{"compound": "trirutile Ta2VO6", "system": "temperature: 300 K", "method": "r2SCAN+U", "κ_L [W/(m K)]": 9.5, "isotopically pure lattice thermal conductivity [W/(m K)]": 9.6, "lattice thermal conductivity at a crystallite size of 100 nm [W/(m K)]": 6.3, "lattice heat diffusivity [mm²/s]": 3.5, "C_V/V [MJ/(m³ K)]": 2.71, "anharmonic phonon line width in % of frequency (heat-capacity-weighted average)": 1.9}
{"compound": "VFe4AlSi2", "space_group": "No. 166", "system": "temperature: 600 K", "method": "r²SCAN", "phonon thermal conductivity along the a axis [W/(m K)]": 25, "b-axis lattice thermal conductivity [W/(m K)]": 25, "κ_lat (c axis) [W/(m K)]": 23}
{"compound": "CdCl2-type manganese(II) chloride", "system": "temperature: 300 K", "method": "r2SCAN+U+rVV10", "κ_L [W/(m K)]": 4.1, "isotopically pure lattice thermal conductivity [W/(m K)]": 4.2, "lattice thermal conductivity at a crystallite size of 100 nm [W/(m K)]": 3.2, "lattice heat diffusivity [mm²/s]": 2.4, "C_V/V [MJ/(m³ K)]": 1.70, "anharmonic phonon line width in % of frequency (heat-capacity-weighted average)": 3.1}
{"compound": "MgCo2O4", "space_group": "Fd-3m", "system": "at 600 K", "method": "r2SCAN+U", "κ_L [W/(m K)]": 27, "isotopically pure lattice thermal conductivity [W/(m K)]": 28, "lattice thermal conductivity at a crystallite size of 100 nm [W/(m K)]": 15, "lattice heat diffusivity [mm²/s]": 7.0, "C_V/V [MJ/(m³ K)]": 3.93, "anharmonic phonon line width in % of frequency (heat-capacity-weighted average)": 0.94}